1. Pd$_{2}$B (Pnnm), H at an interstitial site (H$_{\mathrm{i}}$): r2SCAN meta-GGA H binding energy (one added atom) -0.62 eV, relaxation volume of one H interstitial 3.0 Å³, Δμ$_{tot}$ of the cell upon incorporation of a single H atom 0.00 μB
2. Tm$_{5}$Pd$_{2}$Pb (I4/mcm), H at an interstitial site (H$_{\mathrm{i}}$): r2SCAN meta-GGA (remark: 4f moments left out) H binding energy (one added atom) 1.22 eV, relaxation volume of one H interstitial -1.1 Å³, Δμ$_{tot}$ of the cell upon incorporation of a single H atom 0.00 μB
3. Pt$_{2}$NiAl (P4/mmm), H at an interstitial site (H$_{\mathrm{i}}$): r2SCAN meta-GGA H binding energy (one added atom) -0.36 eV, relaxation volume of one H interstitial 2.1 Å³, Δμ$_{tot}$ of the cell upon incorporation of a single H atom -0.85 μB